Simulation summary

[WC] Hf2Co6B [Fm-3m]: total moment μ_tot = 2.22 μB per formula unit
[r2SCAN meta-GGA] Mn3Os3Ga2 [P-4m2] (remark: the magnetic order is undecided): total spin moment per formula unit = 0.00 μB